Computed values

At the HSE06 level, La4Al2O9 in P21/c shows a magnetic moment of 0.00 μB per formula unit.
According to r2SCAN+rVV10, NaGaO2 in Pnma has a net moment of 0.00 μB/formula unit.
At the r2SCAN level, DyZrPd6 in Fm-3m (remark: 4f moments left out) shows a magnetic moment per formula unit of 0.00 μB.
According to r2SCAN, LuPu2O6 in Immm has a net magnetic moment of 7.00 μB per formula unit.
According to HSE06, Fe2Ni2Al in R-3m (remark: another spin order may be lower) has a net moment of 7.58 μB/formula unit.
At the B1WC level, SrBiFeTiO6 in R3 (remark: not the ground state) shows a magnetic moment per formula unit of 5.0 μB.
According to r2SCAN+rVV10, MnFePo2 in Pccm has a net magnetic moment of 0.00 μB per formula unit.
At the r2SCAN level, Re6RuPt in P-6m2 shows a total magnetic moment of 0.00 μB/formula unit.
At the rev-vdW-DF2 level, nevskite (BiSe) in P-3m1 shows a magnetic moment per formula unit of 0.00 μB.
At the OFR2 level, FeCoB2 in Pmc21 (remark: other calculations of this phase find no net moment) shows a total magnetic moment of 1.06 μB per formula unit.
At the r2SCAN level, Ca2CoFe2N3 in Fddd (remark: the magnetic order is undecided) shows a total magnetic moment of 2.0 μB per formula unit.
According to r2SCAN, Co2N in Cmmm has a magnetic moment of 3.0 μB/formula unit.